Q: What does DFT (PBEsol) give for Sr2NbTiO6 in I4/m?
A: The unit cell volume is 247.2 Å³, the number of formula units Z is 2 and the volume per atom is 12.36 Å³.

Q: What does r2SCAN+rVV10 give for TiP2H8Br6 in P-3m1?
A: The unit cell volume (17 atoms) is 311.8 Å³.

Q: What does PET-OMat-S (machine-learned potential) give for Mn2B in I4/mcm?
A: The unit cell volume (Z = 4) is 105.4 Å³ and the volume per atom is 8.786 Å³.

Task: estimate the DFT (r2SCAN) result for NaBaZnBi in F-43m.
Answer: unit cell volume (Z = 4) 522.3 Å³

Task: estimate the DFT (PBEsol) result for Bi2SbSe3 in P-3m1.
Answer: unit cell volume 158.2 Å³ and number of atoms in the cell 6

Q: What does PET-MAD-S 1.6 (machine-learned potential) give for K4BePAs in R3m?
A: The unit cell volume (hexagonal axes, 21 atoms) is 690.7 Å³ and the volume per atom is 32.89 Å³.

Task: estimate the DFT (PBEsol) result for SbSeI in Pnma.
Answer: unit cell volume (12 atoms) 370.0 Å³ and volume per atom 30.83 Å³

Q: What does DFT (r2SCAN) give for YAu2 in I4/mmm?
A: The unit cell volume is 125.2 Å³ and the number of atoms in the cell is 6.